formula & symmetry & system & functional & result & experiment \\
\hline
Cs$_{3}$AlP$_{2}$ & P2$_{1}$/c, monoclinic & (100) slab, top layer Cs, then Cs and Cs, from the bulk band edges & hybrid DFT (HSE06) & surface ionization potential (IP) 2.10 eV & - \\
CaMgSn$_{5}$ & Cmmm, orthorhombic & - & DFT (r2SCAN) & average QTAIM charge of Ca 1.33 e; average QTAIM charge of Mg 1.48 e; average QTAIM charge of Sn -0.56 e & - \\
La5Ru3Zn2 & I213 & - & DFT (r2SCAN) & 3d orbital population per Zn atom (occupied states) 9.9; occupied Zn 3d band center relative to the Fermi level -7.13 eV & - \\
K$_{2}$LiGaF$_{6}$ & Fm$\bar{3}$m, cubic & Er-on-Li substitution & r2SCAN with HSE06 band edges & number of unpaired non-4f electrons (q = +2) 0.00; number of unpaired non-4f electrons (q = +1) 1; number of unpaired non-4f electrons (q = 0) 0.00 & - \\
SrLu2S4 & Cmcm & - & r2SCAN+rVV10 & theoretical density 5.78 g/cc; ΔE vs. competing phases 21 meV per atom; cohesion energy 5.76 eV atom⁻¹ & SrLu2S4 (CaFe2O4 type, Pnma): density 5.84 g/cm³ (X-ray density) \\
Hf$_{2}$ZnGe$_{4}$ & Cmcm, orthorhombic & - & DFT (r2SCAN) & absorptive part of the interband relative permittivity at 3 eV 21; absorptive part of the interband relative permittivity at 5 eV 14 & - \\
AcIr$_{2}$In$_{2}$ & I4/mmm, tetragonal & - & r2SCAN+rVV10 & modulus of rigidity (G) 24 GPa; elastic modulus 69 GPa & - \\
PbSc$_{2}$RuO$_{6}$ & R3, rhombohedral & - & DFT (r2SCAN) & lowest Γ-point phonon frequency excluding acoustic modes (imaginary reported as negative) -581.3 cm⁻¹ & - \\
Pr$_{2}$Fe$_{2}$O$_{3}$Se$_{2}$ & I4/mmm, tetragonal & - & r2SCAN and PBEsol+U & highest longitudinal-optic (LO) polar mode frequency 543 cm⁻¹ & - \\
FeTi$_{3}$S$_{6}$ & P$\bar{3}$1c, trigonal & (0001) slab, top layer half a layer of Ti, then 3 S & DFT (r2SCAN) & on-site magnetic moment μ of the outermost Fe atoms 3.34 μB & - \\
CoAl2Se4 & P21/m & - & r2SCAN+rVV10 & total magnetic moment per atom 0.00 Bohr magnetons per atom & - \\
W$_{2}$TeSe$_{3}$ & Pm, monoclinic & - & r2SCAN+rVV10 & 4p orbital population per Se atom (occupied states) 4.3; occupied Se 4p band center relative to the Fermi level -3.66 eV & - \\
Cs(H$_{2}$SeO$_{3}$)(HSeO$_{3}$) & P1, triclinic & - & DFT (r2SCAN) & electron effective mass along a direction 16° from [1$\bar{1}$0] 2.2 m₀; electron effective mass along a direction 13° from [110] 2.9 m₀; electron mass 5° off the c-axis 4.8 m₀ & - \\
CuSn(PO4)2 & P21/m & - & r2SCAN+U & distance to the convex hull 28 meV per atom; theoretical density 4.31 g/cc; formation energy with SOC -2.074 eV atom⁻¹ & - \\
LuZrW3C5 & Pmn21 & dilute Cu solute & DFT (r2SCAN) & copper heat of solution 3.01 eV; solution enthalpy ΔH$_{sol}$ of Cu at the solid solubility limit 3.01 eV; change in crystal volume on incorporating a single copper impurity 10.0 Å^3; change in heat of solution ΔH$_{sol}$ on going from the elemental reference to saturation 0.00 eV & - \\
Y$_{3}$Mg$_{2}$VS$_{8}$ & R$\bar{3}$m, rhombohedral & - & r2SCAN + spin-orbit coupling & orbital magnetic moment of vanadium with spins along [110] -0.035 μB & - \\